First-principles data

compound	symmetry	method	total spin moment [μB per formula unit]
Fe2AlB2	Cmmm	SCAN	2.90
NiVCl6	R-3	r²SCAN+rVV10	0.00
tetragonal BiOI	-	r²SCAN+rVV10	0.00
cubic HfCs2F6	Fm-3m	HSEsol	0.00